LiPuSn$_{2}$Se$_{4}$ (No. 10) was studied in r2SCAN+rVV10, where its average electron effective mass equals 4.70 m_0.

CaAuF$_{6}$ (No. 2) was studied in r²SCAN, where its average electron effective mass equals 8.90 m_0.